{"formula": "anti-PbCl2-type dirubidium sulfide", "xc": "an independent-particle absorption spectrum (r2SCAN, shifted to HSE06's gap)", "Abbe number Vd": 14.7, "optical absorption edge taken at α = 1 μm⁻¹ [eV]": 3.36, "long-wavelength birefringence in the independent-particle approximation": 0.018, "polarization anisotropy of the absorption onset [eV]": 0.15, "long-wavelength refractive index (IPA)": 1.85, "independent-particle electronic dielectric constant": 3.44}
{"formula": "ilmenite-type zinc metatitanate", "sg": "R3̄", "xc": "r2SCAN+rVV10 with independent particles and HSE06's gap", "Abbe number Vd": 26.1, "polarization anisotropy of the absorption onset [eV]": 0.11, "independent-particle electronic dielectric constant": 4.85, "theoretical maximum solar cell efficiency for a film 500 nm thick [%]": 0.0, "α at λ = 589 nm [per μm]": 0.00}